Simulation summary

Ca2MgWO6 (space group P21/c), at 600 K | DFT-r2SCAN | upper cut-off frequency enclosing 50% of the integrated spectral thermal conductivity κ(ω) for 100 nm grains 79 cm⁻¹ | upper cut-off frequency enclosing 90% of the integrated spectral thermal conductivity κ(ω) for 100 nm grains 336 cm⁻¹
orthorhombic BrLuS (space group Pmmn, No. 59), evaluated at temperature T = 600 K | r2SCAN+rVV10 | upper cut-off frequency enclosing 50% of the integrated spectral thermal conductivity κ(ω) for 100 nm grains 54 cm⁻¹ | upper cut-off frequency enclosing 90% of the integrated spectral thermal conductivity κ(ω) for 100 nm grains 184 cm⁻¹
tetragonal Be₂Dy₂GeO₇ (space group P4̄2₁m, No. 113), evaluated at temperature T = 300 K | DFT-r2SCAN | upper cut-off frequency enclosing 50% of the integrated spectral thermal conductivity κ(ω) for 100 nm grains 68 cm⁻¹ | upper cut-off frequency enclosing 90% of the integrated spectral thermal conductivity κ(ω) for 100 nm grains 301 cm⁻¹
orthorhombic Al₂CO (space group Pna2₁, No. 33), evaluated at temperature T = 600 K | DFT-r2SCAN | upper cut-off frequency enclosing 50% of the integrated spectral thermal conductivity κ(ω) for 100 nm grains 181 cm⁻¹ | upper cut-off frequency enclosing 90% of the integrated spectral thermal conductivity κ(ω) for 100 nm grains 357 cm⁻¹
rhombohedral Ca₃O₆W (space group R3̄, No. 148), evaluated at temperature T = 600 K | DFT-r2SCAN | upper cut-off frequency enclosing 50% of the integrated spectral thermal conductivity κ(ω) for 100 nm grains 64 cm⁻¹ | upper cut-off frequency enclosing 90% of the integrated spectral thermal conductivity κ(ω) for 100 nm grains 209 cm⁻¹
triclinic Co₂GeO₃ (space group P1̄, No. 2), evaluated at temperature T = 600 K | r2SCAN+U | upper cut-off frequency enclosing 50% of the integrated spectral thermal conductivity κ(ω) for 100 nm grains 59 cm⁻¹ | upper cut-off frequency enclosing 90% of the integrated spectral thermal conductivity κ(ω) for 100 nm grains 195 cm⁻¹
Ca2TaN3 (space group Cmc21), at 300 K | DFT-r2SCAN | upper cut-off frequency enclosing 50% of the integrated spectral thermal conductivity κ(ω) for 100 nm grains 87 cm⁻¹ | upper cut-off frequency enclosing 90% of the integrated spectral thermal conductivity κ(ω) for 100 nm grains 214 cm⁻¹
hexagonal AlSe (space group P6̄m2, No. 187), evaluated at temperature T = 300 K | r2SCAN+rVV10 | upper cut-off frequency enclosing 50% of the integrated spectral thermal conductivity κ(ω) for 100 nm grains 84 cm⁻¹ | upper cut-off frequency enclosing 90% of the integrated spectral thermal conductivity κ(ω) for 100 nm grains 121 cm⁻¹